First-principles data

La2PdNiSi4 (space group Amm2) by DFT (PBEsol) → volume of the unit cell 296.3 Å³, number of atoms in the cell 16
Ga2CrPuO8 (space group Cmmm) by r2SCAN+U → volume of the unit cell (Z = 2) 259.2 Å³
Ce2Ni3Si5 (space group Ibam) by DFT (r2SCAN) → volume of the unit cell (Z = 4) 624.8 Å³
Co4Pd (space group C2/m) by DFT (r2SCAN) → volume of the unit cell 117.7 Å³, number of formula units Z 2, volume per atom 11.77 Å³